{"compound": "Co4AlGe", "space_group": "P-6m2", "method": "DFT (PBE)", "volume of the unit cell (6 atoms) [Å³]": 69.80}